Within r2SCAN, Pd6BaO12 [C2/m] is found to have a unit cell volume (76 atoms) of 938.6 Å³. Sc6C3Sb2HF [P3m1] was studied in r2SCAN, where its unit-cell volume equals 201.0 Å³ and its number of formula units Z equals 1. Within PBEsol, sulvanite-type copper niobium sulfide is found to have a volume of the unit cell (8 atoms) of 159.7 Å³. RuZrSi [Pnma] was studied in PBEsol, where its unit cell volume equals 189.7 Å³ and its number of atoms in the cell equals 12. ordered HfS0.5Se1.5 [P3m1] was studied in LDA, where its unit-cell volume equals 137.1 Å³ and its number of atoms in the cell equals 6. ScGe2SbSe4S [Cm] was studied in HSE06, where its cell volume (Z = 2) equals 457.3 Å³. Within PET-OMat-S (machine-learned potential), In2NiSc3 [P4/mmm] is found to have a unit cell volume of 121.9 Å³, a number of formula units Z of 1 and a volume per atom of 20.31 Å³. Within PBEsol, NiAs-type magnesium selenide is found to have a cell volume V of 81.00 Å³ and a number of atoms in the cell of 4. Within r2SCAN+rVV10, Sn2Ba3 [P43212] is found to have a cell volume of 786.2 Å³, a number of formula units Z of 4 and a volume per atom of 39.31 Å³. Within r2SCAN+rVV10, VCrTe4 [P2/m] is found to have a cell volume V of 471.6 Å³ and a number of atoms in the cell of 18. MoV2Si [Ama2] was studied in r2SCAN, where its cell volume equals 213.6 Å³, its number of atoms in the cell equals 16 and its volume per atom equals 13.35 Å³. Within r2SCAN, Al3Au4 [I4/mmm] is found to have a unit-cell volume (14 atoms) of 231.0 Å³ and a volume per atom of 16.50 Å³. Within r2SCAN+rVV10, In3La2Ca [P-3m1] is found to have a cell volume V of 356.8 Å³ and a number of atoms in the cell of 12. Within r2SCAN+rVV10, Se8S [C2] is found to have a unit cell volume (Z = 2) of 478.6 Å³. Cu3Ba4 [C2/m] was studied in HISS, where its cell volume equals 567.7 Å³ and its number of atoms in the cell equals 14. SiGe5 [I-4m2] was studied in revTPSS, where its unit cell volume equals 271.5 Å³ and its number of atoms in the cell equals 12. Within r2SCAN, WTiO5 [Pmn21] is found to have a cell volume V of 184.2 Å³ and a number of atoms in the cell of 14. Within r2SCAN, MoCl3 [Pm-3m] is found to have a cell volume V (4 atoms) of 108.8 Å³. CrB-type NiPr was studied in revPBE, where its cell volume V equals 185.9 Å³ and its number of atoms in the cell equals 8. ordered AlP0.5Sb0.5 [Cm] was studied in HSE06, where its unit cell volume equals 392.3 Å³ and its number of atoms in the cell equals 16. Within r2SCAN+rVV10, yttrium monoaluminate [Imma] is found to have a cell volume V of 200.8 Å³ and a number of atoms in the cell of 20. AlPN2 [C2/m] was studied in rev-vdW-DF2, where its volume of the unit cell (16 atoms) equals 198.6 Å³ and its volume per atom equals 12.41 Å³. ZnLa [Pm-3m] was studied in SevenNet-l3i5 (machine-learned potential), where its cell volume V (2 atoms) equals 53.16 Å³ and its volume per atom equals 26.58 Å³. Cr2Sc2CSi2 [C2/m] was studied in PBEsol, where its unit cell volume (Z = 2) equals 194.4 Å³.